Simulation summary

Crystal, Symmetry, Case, Method, Remark, Calculated lowest direct bandgap [eV], lab value
β-SiC, -, -3% uniaxial strain along [001], GW (G₀W₀@LDA), -, 5.648, "unstrained SiC (cubic, F-43m): smallest direct gap = 6.0 eV (300 K)"
Sn2Si5Ge7, Imm2, Imm2 order with 43% unlike pairs, DFT-LDA, -, 0.177, -
hexagonal KSnAs, "P63mc, No. 186", -, PBE0@PBE, "doubtful: the step to a band edge, which was taken from another method's bands, may not hold here", 1.447, -
trigonal MgCd2ZnS4, "P3m1, No. 156", -, DFT (PBEsol), -, 1.360, -